First-principles data

GGA-PBE gives GaEu3O (Pm-3m) a net magnetic moment of 21.14 μB/formula unit.
optB86b-vdW predicts that ZnTl2Se2S2 (C2) has a magnetic moment of 0.00 μB/formula unit.